Computed values

Formula, Space group, Method, Remark, Mixing energy relative to Ag and Fe in the Fm-3m structure [meV per atom]
cubic Fe3Ag, Pm-3m, DFT (PBE), doubtful: it includes the strain energy of another functional's geometry, 230.3